We ran r2SCAN+rVV10 on Nb7S12 (space group C2/m) and found that its layer net moment is 0.77 μB per formula unit, its layer thickness between outermost nuclei is 9.40 Å, its layer strain when freed is 0.0 %, its layer spacing in the crystal is 12.42 Å and its shortest contact between layers is 3.58 Å.